Compound; Space group; System; Functional; Remark; Result
Cu4Ni3(100) slab; C2/m; t_film = 10.8 Å; PBEsol; -; surface energy 2.4 J/m²
RbPuF5; C2/c; -; r2SCAN shifted to the HSE06 gap; -; "onset of direct absorption at 1 per μm 3.85 eV; theoretical onset above band gap 0.09 eV; onset of direct absorption at 10 per μm 7.44 eV; direct absorption at 589 nm 0.00 per μm; efficiency of an ideal solar cell 0.5 μm thick by direct absorption 0.1 %"
Ni3Sc5; P6_3/mcm; -; r2SCAN; -; energy of formation -0.3 eV per atom
CoC2O4·4H2O; P-1; -; r2SCAN+U+rVV10; -; "elastic constant (C24) 23.9 GPa; elastic constant (C25) 18.0 GPa; elastic constant (C26) 12.7 GPa; elastic constant (C34) 19.5 GPa; elastic constant (C35) 12.3 GPa; elastic constant (C36) 8.7 GPa"
amorphous As38Ge27Se35; -; -; r2SCAN+rVV10; a learned potential made the glass; density 4.66 g/cm³
CdHfSi2O7; C2; -; optB86b-vdW; -; "onset of strong absorption (10 per μm) 5.055 eV; reflectance at 589 nm 9.752 %; refractive index at 589 nm 1.908; extinction coefficient at 589 nm 0.000; refractive index at 193 nm 2.247; extinction coefficient at 193 nm 0.798"
IrNbSi; Pnma; p-type transport; HSE06 + spin-orbit coupling; -; "Seebeck coefficient at 600 K (doping 1e+18 per cm³) -4 μV/K; Seebeck coefficient at 600 K (doping 1e+19 per cm³) -4 μV/K; Seebeck coefficient at 600 K (doping 1e+20 per cm³) -3 μV/K; Seebeck coefficient at 600 K (doping 1e+21 per cm³) 2 μV/K"
cubic CrN; -; -; r2SCAN; -; distance to the next valence band of its spin 0.00 eV
Cd (0001)/TiSi2 (010) (C49 structure) interface; -; -; r2SCAN+rVV10; -; "work of separation 1.34 J/m²; work of adhesion (at most twice the metal's surface energy) 0.92 J/m²; contact angle 0 degrees; spacing 2.35 Å"
beta-Si3N4; P63/m; Pt on Si's site; r2SCAN with HSE06 band edges; -; emission width at 300 K (hole capture at charge -2) 0.64 eV
CuRh3La4; Pmm2; -; r2SCAN; -; bulk modulus 70 GPa
GaAl2As3; Cc; -; r2SCAN; -; "gap slope with pressure -20.7 meV/GPa; theoretical gap slope with log volume 1.55 eV; hydrostatic bulk modulus 74.9 GPa"
half-Heusler PdMgSb; F-43m; -; r2SCAN+SOC; -; "density of states within about 0.2 eV of the Fermi level 0.391 states/eV per atom; mean Fermi velocity 8.305 10⁵ m/s"
BaRuF6; R-3m; -; r2SCAN; -; "energy above hull 0.0 meV/atom; cohesive energy 4.62 eV/atom; density 5.01 g/cm³"
In3AlSb2As2; R3m; -1.2% biaxial strain in the (0001) plane; MACE-MPA-0 (machine-learned potential); -; lowest optical phonon at the zone centre (negative if imaginary) 27.83 cm⁻¹
AgCO2F2; P21/c; start: HSE06; G₀W₀@HSE06; -; "band gap by G0W0 from HSE06 4.13 eV; least direct gap within one spin by G0W0 from HSE06 4.22 eV; splitting of the conduction edge between the spins by G0W0 from HSE06 0.00 eV; splitting of the valence edge between the spins by G0W0 from HSE06 0.00 eV"